Calculated properties

Nb4AlC2 in Cmcm, no. 63 by r2SCAN+rVV10 -> elongation of the equilibrium shape 1, flatness of the equilibrium shape 1.053, share of the equilibrium shape on its main form of face 37 %, mean surface energy of the equilibrium shape 2.68 J/m², formation energy of a 5 nm particle -0.259 eV per atom, sphericity of the equilibrium shape 0.93
CsRb3V4F12 in P63/mmc by r2SCAN+U -> elongation of the equilibrium shape 1.42, flatness of the equilibrium shape 1, share of the equilibrium shape on its main form of face 39 %, mean surface energy of the equilibrium shape 0.68 J/m², formation energy of a 5 nm particle -2.971 eV per atom, sphericity of the equilibrium shape 0.93